* Cl1 I2 Pr3 S3 in No. 147: PBE density 3.82 g/cm³, energy above competing phases 22 meV/atom
* Al2 Ir1 Rh1 in No. 123: PBE bulk modulus 213 GPa
* Ga1 P1, +2.4% (001) biaxial strain: PBEsol Poisson's ratio (Hill average) 0.224, longitudinal speed of sound in a polycrystal 5.966 km/s, transverse speed of sound in a polycrystal 3.560 km/s, elastic Debye temperature 427.9 K; vs measured: unstrained Ga1 P1 (F-43m): Poisson's ratio 0.31 (single crystal), longitudinal speed of sound 6.32 km/s (298 K), transverse speed of sound 3.75 km/s; unstrained Ga1 P1 (zincblende, F-43m): Debye temperature 450 K (0 K)
* Rb2TaSbO6 in Fm-3m: HSE06 calculated band gap 3.94 eV